SrLaAgSSe₂ (Cmcm) by r2SCAN meta-GGA => unit cell volume (Z = 4) 636.4 Å³
MoN₂ (P-6m2) by PET-OMat-S+D3(BJ) (machine-learned potential) => unit cell volume (Z = 1) 28.24 Å³, volume per atom 9.412 Å³
CoRh₄Al₅ (P4/m) by r2SCAN meta-GGA => unit cell volume 129.8 Å³, number of atoms in the cell 10
Os2ZrSn (Fm-3m) by r2SCAN meta-GGA => unit cell volume (Z = 4) 271.4 Å³
Ni₃Cu (Pmmn) by EAM (force field) => unit cell volume 90.06 Å³, number of atoms in the cell 8
Ge3As4 (I-43d) by SG4 => unit cell volume 589.9 Å³, number of formula units Z 4
La₂AgAuGa₄ (Amm2) by HSEsol+SOC => unit cell volume 327.1 Å³, number of formula units Z 2
LaAlO3 (P3m1) by PBE+D3(BJ) => unit cell volume 66.19 Å³, number of formula units Z 1
Pd₄ZnGaP (P4/mmm) by PET-OMat-S (machine-learned potential) => unit cell volume (Z = 1) 105.8 Å³
In₂Al₂PN₃ (P3m1) by DFT (PBEsol) => unit cell volume (Z = 1) 122.1 Å³
γ-Ag₂WO₄ by PBE+U => unit cell volume (Z = 8) 856.8 Å³
Sr6V5MoO18 (P-3m1) by r2SCAN meta-GGA => unit cell volume (30 atoms) 347.1 Å³